Computed values

[r2SCAN+rVV10] Ga2Al2Ge4TeSe3 [R3m, no. 160]: modulus of rigidity = 23 GPa, Young's modulus of elasticity = 57 GPa
[PBEsol] TiNbFe4Sn2 [P4/mmm, no. 123]: modulus of rigidity = 80 GPa, Young's modulus of elasticity = 211 GPa
[r²SCAN] KNaSO4 [P3m1, no. 156]: modulus of rigidity = 20.9 GPa, Young's modulus of elasticity = 53.5 GPa, Poisson coefficient = 0.28, density = 2.72 g/cc, bulk modulus of elasticity = 40.3 GPa, elastic anisotropy index Aᵁ = 0.30
[r²SCAN] Ti2MnAl [Fm-3m, no. 225]: modulus of rigidity = 72 GPa, Young's modulus of elasticity = 182 GPa
[r2SCAN+rVV10] AgMgInSe3 [Cm, no. 8]: modulus of rigidity = 13 GPa, Young's modulus of elasticity = 37 GPa
[r²SCAN] YVFe11 [Imm2, no. 44]: modulus of rigidity = 78.6 GPa, Young's modulus of elasticity = 199 GPa, Poisson coefficient = 0.27, density = 7.24 g/cc, bulk modulus of elasticity = 144 GPa, elastic anisotropy index Aᵁ = 0.07
[r²SCAN] Ni2Pd6Ag [I4/mmm, no. 139]: modulus of rigidity = 62 GPa, Young's modulus of elasticity = 167 GPa
[r2SCAN+rVV10] AgCuHgSnTe4 [I-4]: modulus of rigidity = 16 GPa, Young's modulus of elasticity = 44 GPa